1. GeScInTe4 (F222, No. 22): PET-MAD-S 1.6 (machine-learned potential) cell volume (Z = 4) 848.0 Å³, volume per atom 30.28 Å³
2. Be2CdZnS4 (P3m1): DFT-PBEsol unit cell volume 142.6 Å³, number of atoms in the cell 8, volume per atom 17.82 Å³
3. Sc4Sn2N (I4/mmm, No. 139): DFT-r2SCAN unit cell volume 286.0 Å³, number of atoms in the cell 14, volume per atom 20.43 Å³
4. YRh2Ge2 (I4/mmm, No. 139): DFT-PBE volume of the conventional unit cell (10 atoms) 178.2 Å³
5. In2Ga3Al3N8 (P3m1, No. 156): DFT-r2SCAN unit cell volume 192.6 Å³, number of formula units Z 1
6. WRu3 (Imm2, No. 44): DFT-r2SCAN volume of the unit cell 112.6 Å³, number of formula units Z 2
7. Cs2Pt2NiSe4 (Fmmm, No. 69): PET-OMat-S (machine-learned potential) cell volume (36 atoms) 1098 Å³
8. Al4SiGeS10 (P1, No. 1): PET-OMat-S (machine-learned potential) cell volume (16 atoms) 398.9 Å³
9. RbNaMgCdBi2 (Pmm2, No. 25): DFT-PBEsol volume of the unit cell 197.8 Å³, number of formula units Z 1
10. LaPt2Ge2 (I4/mmm, No. 139): SevenNet-0 (machine-learned potential) conventional cell volume (10 atoms) 201.8 Å³, volume per atom 20.18 Å³
11. PdThOTe (P4/nmm, No. 129): DFT-HSE06 cell volume V 152.4 Å³, number of formula units Z 2
12. V3Sb4 (Fmmm, No. 69): r2SCAN+rVV10 unit cell volume (56 atoms) 1264 Å³
13. Mn3Fe3PtNi (P4mm, No. 99): DFT-PBEsol unit cell volume 88.86 Å³, number of atoms in the cell 8
14. CaHfCu4Al2 (P-6m2, No. 187): DFT-PBEsol unit cell volume (8 atoms) 129.1 Å³
15. ordered AlTe0.5Se0.5 (P-6m2, No. 187): DFT (LDA) volume of the unit cell (8 atoms) 213.8 Å³
16. BaPd3As2 (P6/mmm, No. 191): DFT-r2SCAN unit cell volume 122.0 Å³, number of formula units Z 1
17. Mg3Y2Sb4 (P-43m): MACE-MPA-0 (machine-learned potential) unit cell volume (Z = 1) 323.0 Å³
18. CuCr3VS6 (R3): DFT-r2SCAN conventional cell volume (hexagonal axes) 534.9 Å³, number of formula units Z 3
19. Li2BaSnSTeSe2 (Cm, No. 8): DFT-r2SCAN cell volume (Z = 2) 450.8 Å³, volume per atom 28.17 Å³
20. β″-MgAl3: PBEsol+SOC volume of the unit cell (4 atoms) 69.53 Å³
21. Zr2FeGe2 (P4/mbm): DFT-r2SCAN unit cell volume 174.3 Å³, number of formula units Z 2, volume per atom 17.43 Å³
22. hexagonal tungsten carbide (P-6m2, No. 187): DFT-PBE volume of the conventional unit cell 21.11 Å³, number of formula units Z 1
23. L12 VNi3: DFT-PBEsol conventional cell volume (Z = 1) 43.42 Å³, volume per atom 10.85 Å³
24. B2 ScCu (Pm-3m, No. 221): DFT (LDA) conventional cell volume (2 atoms) 31.70 Å³